Calculated properties

Calculations on electrons as charge carriers in H2LiO4P (Pna21, no. 33) with HSE06 + spin-orbit coupling yield a max. power factor/τ (T = 300 K) of 3.1 ×10¹⁰ W/(m K² s), a max. power factor/τ (T = 600 K) of 8.7 ×10¹⁰ W/(m K² s) and a max. power factor/τ (T = 900 K) of 16 ×10¹⁰ W/(m K² s).

With r2SCAN + spin-orbit coupling, we obtain for p-type transport in Cu2O (Fd-3m, no. 227) (remark: The undoped crystal's own electrons and holes change the coefficient by 10 μV/K or more up to 10¹⁸ per cm³ at 900 K, and the second set's often at heavier doping and lower temperature too. Those values hang on the gap, and on giving electrons and holes the same relaxation time. r2SCAN usually makes a gap too narrow. HSE06 gives these bands a gap of 2.55 eV) a max. power factor/τ (T = 300 K) of 12 ×10¹⁰ W/(m K² s), a max. power factor/τ (T = 600 K) of 34 ×10¹⁰ W/(m K² s) and a max. power factor/τ (T = 900 K) of 55 ×10¹⁰ W/(m K² s).

Calculations on p-type transport in Lu2O5Zr (Cmcm, no. 63) with r2SCAN + spin-orbit coupling yield a max. power factor/τ (T = 300 K) of 8.6 ×10¹⁰ W/(m K² s), a max. power factor/τ (T = 600 K) of 12 ×10¹⁰ W/(m K² s) and a max. power factor/τ (T = 900 K) of 12 ×10¹⁰ W/(m K² s).

With r2SCAN + spin-orbit coupling, we obtain for electrons as charge carriers in BaCaPb (Pnma, no. 62) (remark: The undoped crystal's own electrons and holes change the coefficient by 10 μV/K or more up to 10¹⁹ per cm³ at 600 K and up to 10²⁰ at 900 K, and the second set's often at heavier doping and lower temperature too. Those values hang on the gap, and on giving electrons and holes the same relaxation time. r2SCAN usually makes a gap too narrow) a peak thermoelectric power factor per relaxation time at room temperature for a thermopower magnitude of 100 μV/K or more of 3.3 ×10¹⁰ W/(m K² s) and a peak thermoelectric power factor per relaxation time at 600 K for a thermopower magnitude of 100 μV/K or more of 11 ×10¹⁰ W/(m K² s).

With r2SCAN + spin-orbit coupling, we obtain for p-type transport in stillwellite-type AsBO5Sr a max. power factor/τ (T = 300 K) of 20 ×10¹⁰ W/(m K² s), a max. power factor/τ (T = 600 K) of 28 ×10¹⁰ W/(m K² s) and a max. power factor/τ (T = 900 K) of 32 ×10¹⁰ W/(m K² s).

With HSE06 + spin-orbit coupling, we obtain for p-type transport in Mg3S2Se (Cc, no. 9) a max. power factor/τ (T = 300 K) of 12 ×10¹⁰ W/(m K² s), a max. power factor/τ (T = 600 K) of 24 ×10¹⁰ W/(m K² s) and a max. power factor/τ (T = 900 K) of 30 ×10¹⁰ W/(m K² s).

With HSE06 + spin-orbit coupling, we obtain for holes in CaZrN2 (R-3m) a peak thermoelectric power factor per relaxation time at 600 K for a thermopower magnitude of 100 μV/K or more of 17 ×10¹⁰ W/(m K² s).

With HSE06 + spin-orbit coupling, we obtain for electrons as charge carriers in NOS2Y3 (C2/m, no. 12) a max. power factor/τ (T = 300 K) of 9.0 ×10¹⁰ W/(m K² s), a max. power factor/τ (T = 600 K) of 18 ×10¹⁰ W/(m K² s) and a max. power factor/τ (T = 900 K) of 28 ×10¹⁰ W/(m K² s).

With HSE06 + spin-orbit coupling, we obtain for p-type transport in Ge2SiSn (I-42d, no. 122) a max. power factor/τ (T = 300 K) of 7.5 ×10¹⁰ W/(m K² s), a max. power factor/τ (T = 600 K) of 27 ×10¹⁰ W/(m K² s) and a max. power factor/τ (T = 900 K) of 55 ×10¹⁰ W/(m K² s).

With r2SCAN + spin-orbit coupling, we obtain for p-type transport in BiO6TeY (P-31c, no. 163) a max. power factor/τ (T = 600 K) of 13 ×10¹⁰ W/(m K² s) and a max. power factor/τ (T = 900 K) of 20 ×10¹⁰ W/(m K² s).

Calculations on p-type transport in Cu2HgSe4Sn (Pmn21, no. 31) with r2SCAN + spin-orbit coupling (remark: The undoped crystal's own electrons and holes change the coefficient by 10 μV/K or more up to 10¹⁹ per cm³ at 300 K, up to 10²⁰ at 600 K and up to 10²⁰ at 900 K, and the second set's often at heavier doping and lower temperature too. Those values, of which some even have their sign reversed, hang on the gap, and on giving electrons and holes the same relaxation time. r2SCAN can close a real gap) yield a max. power factor/τ (T = 300 K) of 8.6 ×10¹⁰ W/(m K² s), a max. power factor/τ (T = 600 K) of 24 ×10¹⁰ W/(m K² s) and a max. power factor/τ (T = 900 K) of 35 ×10¹⁰ W/(m K² s).

With HSE06 + spin-orbit coupling, we obtain for electrons in Li3N (P6/mmm) a peak thermoelectric power factor per relaxation time at room temperature for a thermopower magnitude of 100 μV/K or more of 10 ×10¹⁰ W/(m K² s).

Calculations on p-type transport in BaGeS2 (P21/c, no. 14) with HSE06 + spin-orbit coupling yield a max. power factor/τ (T = 300 K) of 5.0 ×10¹⁰ W/(m K² s), a max. power factor/τ (T = 600 K) of 10 ×10¹⁰ W/(m K² s) and a max. power factor/τ (T = 900 K) of 14 ×10¹⁰ W/(m K² s).

With r2SCAN + spin-orbit coupling, we obtain for p-type transport in β′-MoO3 a max. power factor/τ (T = 300 K) of 19 ×10¹⁰ W/(m K² s), a max. power factor/τ (T = 600 K) of 35 ×10¹⁰ W/(m K² s) and a max. power factor/τ (T = 900 K) of 46 ×10¹⁰ W/(m K² s).

Calculations on p-type transport in N3WY (R3c, no. 161) with r2SCAN + spin-orbit coupling yield a max. power factor/τ (T = 300 K) of 29 ×10¹⁰ W/(m K² s), a max. power factor/τ (T = 600 K) of 66 ×10¹⁰ W/(m K² s) and a max. power factor/τ (T = 900 K) of 79 ×10¹⁰ W/(m K² s).

With HSE06 + spin-orbit coupling, we obtain for electrons as charge carriers in Ag2Ga2SSe3 (C2, no. 5) a max. power factor/τ (T = 300 K) of 1.5 ×10¹⁰ W/(m K² s), a max. power factor/τ (T = 600 K) of 4.1 ×10¹⁰ W/(m K² s) and a max. power factor/τ (T = 900 K) of 7.3 ×10¹⁰ W/(m K² s).

With r2SCAN + spin-orbit coupling, we obtain for holes in ZnSiSb2 (I-42d) (remark: The undoped crystal's own electrons and holes change the coefficient by 10 μV/K or more up to 10¹⁹ per cm³ at 900 K, and the second set's often at heavier doping and lower temperature too. Those values hang on the gap, and on giving electrons and holes the same relaxation time. r2SCAN usually makes a gap too narrow. HSE06 gives these bands a gap of 1.02 eV) a max. power factor/τ (T = 300 K) of 4.8 ×10¹⁰ W/(m K² s), a max. power factor/τ (T = 600 K) of 19 ×10¹⁰ W/(m K² s) and a max. power factor/τ (T = 900 K) of 39 ×10¹⁰ W/(m K² s).

With r2SCAN + spin-orbit coupling, we obtain for electrons in Pt9Cu3B5 (P-62m) (remark: The undoped crystal's own electrons and holes change the coefficient by 10 μV/K or more up to 10²¹ per cm³ at 300 K, up to 10²¹ at 600 K and up to 10²¹ at 900 K, and the second set's often at heavier doping and lower temperature too. Those values hang on the overlap, and on giving electrons and holes the same relaxation time. r2SCAN can close a real gap. HSE06 gives these bands no gap) a max. power factor/τ (T = 300 K) of 3.2 ×10¹⁰ W/(m K² s), a max. power factor/τ (T = 600 K) of 8.1 ×10¹⁰ W/(m K² s) and a max. power factor/τ (T = 900 K) of 12 ×10¹⁰ W/(m K² s).

Calculations on p-type transport in Sb4Se3Te3 (Cm, no. 8) with r2SCAN + spin-orbit coupling (remark: The undoped crystal's own electrons and holes change the coefficient by 10 μV/K or more up to 10¹⁸ per cm³ at 300 K, up to 10¹⁹ at 600 K and up to 10²⁰ at 900 K, and the second set's often at heavier doping and lower temperature too. Those values hang on the gap, and on giving electrons and holes the same relaxation time. r2SCAN usually makes a gap too narrow. HSE06 gives these bands a gap of 0.06 eV) yield a peak thermoelectric power factor per relaxation time at room temperature for a thermopower magnitude of 100 μV/K or more of 19 ×10¹⁰ W/(m K² s).

Calculations on holes in antiperovskite Ba3SnO (Pm-3m) with HSE06 + spin-orbit coupling yield a peak thermoelectric power factor per relaxation time at 600 K for a thermopower magnitude of 100 μV/K or more of 10 ×10¹⁰ W/(m K² s) and a peak thermoelectric power factor per relaxation time at 900 K for a thermopower magnitude of 100 μV/K or more of 19 ×10¹⁰ W/(m K² s).

With r2SCAN + spin-orbit coupling, we obtain for electrons as charge carriers in γ-F2Sn a peak thermoelectric power factor per relaxation time at room temperature for a thermopower magnitude of 100 μV/K or more of 11 ×10¹⁰ W/(m K² s).

Calculations on electrons as charge carriers in monoclinic Ba2MgO7Si2 with r2SCAN + spin-orbit coupling yield a max. power factor/τ (T = 300 K) of 2.8 ×10¹⁰ W/(m K² s), a max. power factor/τ (T = 600 K) of 7.4 ×10¹⁰ W/(m K² s) and a max. power factor/τ (T = 900 K) of 12 ×10¹⁰ W/(m K² s).

Calculations on p-type transport in scheelite-type O4RbRe with r2SCAN + spin-orbit coupling (remark: The holes are so heavy that they may hop rather than move in bands, which the calculation assumes) yield a max. power factor/τ (T = 300 K) of 10 ×10¹⁰ W/(m K² s), a max. power factor/τ (T = 600 K) of 10 ×10¹⁰ W/(m K² s) and a max. power factor/τ (T = 900 K) of 9.5 ×10¹⁰ W/(m K² s).

Calculations on holes in MgHfN2 (R-3m) with r2SCAN + spin-orbit coupling yield a max. power factor/τ (T = 300 K) of 16 ×10¹⁰ W/(m K² s), a max. power factor/τ (T = 600 K) of 47 ×10¹⁰ W/(m K² s) and a max. power factor/τ (T = 900 K) of 79 ×10¹⁰ W/(m K² s).

Calculations on holes in KBePO4 (Pna21) with HSE06 + spin-orbit coupling yield a max. power factor/τ (T = 300 K) of 7.9 ×10¹⁰ W/(m K² s), a max. power factor/τ (T = 600 K) of 13 ×10¹⁰ W/(m K² s) and a max. power factor/τ (T = 900 K) of 16 ×10¹⁰ W/(m K² s).

With r2SCAN + spin-orbit coupling, we obtain for electrons as charge carriers in AuCl4K (P21/c, no. 14) a max. power factor/τ (T = 300 K) of 8.6 ×10¹⁰ W/(m K² s) and a max. power factor/τ (T = 600 K) of 14 ×10¹⁰ W/(m K² s).

Calculations on electrons as charge carriers in CdC7H2O6·3H2O (P1, no. 1) with r2SCAN + spin-orbit coupling (remark: The electrons are so heavy that they may hop rather than move in bands, which the calculation assumes) yield a max. power factor/τ (T = 300 K) of 8.2 ×10¹⁰ W/(m K² s), a max. power factor/τ (T = 600 K) of 10 ×10¹⁰ W/(m K² s) and a max. power factor/τ (T = 900 K) of 8.9 ×10¹⁰ W/(m K² s).

Calculations on electrons in Hf(CN2)2 (Pbcn) with HSE06 + spin-orbit coupling yield a max. power factor/τ (T = 300 K) of 8.0 ×10¹⁰ W/(m K² s) and a max. power factor/τ (T = 600 K) of 21 ×10¹⁰ W/(m K² s).

With r2SCAN + spin-orbit coupling, we obtain for p-type transport in LiO4PRb2 (Cmc21, no. 36) (remark: The holes are so heavy that they may hop rather than move in bands, which the calculation assumes) a max. power factor/τ (T = 300 K) of 12 ×10¹⁰ W/(m K² s), a max. power factor/τ (T = 600 K) of 15 ×10¹⁰ W/(m K² s) and a max. power factor/τ (T = 900 K) of 14 ×10¹⁰ W/(m K² s).

Calculations on p-type transport in BaCaMgSb2 (Cmc21, no. 36) with r2SCAN + spin-orbit coupling (remark: The undoped crystal's own electrons and holes change the coefficient by 10 μV/K or more up to 10¹⁸ per cm³ at 600 K and up to 10¹⁹ at 900 K, and the second set's often at heavier doping and lower temperature too. Those values hang on the gap, and on giving electrons and holes the same relaxation time. r2SCAN usually makes a gap too narrow. HSE06 gives these bands a gap of 0.63 eV) yield a max. power factor/τ (T = 300 K) of 2.6 ×10¹⁰ W/(m K² s), a max. power factor/τ (T = 600 K) of 7.8 ×10¹⁰ W/(m K² s) and a max. power factor/τ (T = 900 K) of 15 ×10¹⁰ W/(m K² s).

Calculations on p-type transport in N2SSe2Y4 (C2/m, no. 12) with HSE06 + spin-orbit coupling yield a peak thermoelectric power factor per relaxation time at 600 K for a thermopower magnitude of 100 μV/K or more of 21 ×10¹⁰ W/(m K² s).

With HSE06 + spin-orbit coupling, we obtain for electrons as charge carriers in BLa3N2O3 (Pnma, no. 62) a max. power factor/τ (T = 300 K) of 3.3 ×10¹⁰ W/(m K² s), a max. power factor/τ (T = 600 K) of 9.8 ×10¹⁰ W/(m K² s) and a max. power factor/τ (T = 900 K) of 16 ×10¹⁰ W/(m K² s).